Calculations on orthorhombic Nb$_3$C in Cmcm with HSE12s yield a volume of 14.2 Å³ per atom.
With r2SCAN, we obtain for orthorhombic ordered Ba$_{0.25}$Sr$_{0.75}$S in Cmmm a volume of 29.0 Å³ per atom.
Calculations on rhombohedral Li$_2$TeBr$_6$ in R$\bar{3}$ with MACE-MPA-0+D3(BJ) (machine-learned potential) yield a volume of 27.4 Å³ per atom.
Calculations on Nb2VCuAu in I4mm with HSE06 yield a volume of 15.6 Å³ per atom.